| Compound | Symmetry | Case | Theory | Remark | Solution enthalpy referenced to the pure solute element [eV] |
|---|---|---|---|---|---|
| Ru3IrO8 | Immm | dilute Si solute | DFT-r2SCAN | it replaces Ir; with a chemical potential of -0.73 eV for the replaced atom | -5.51 |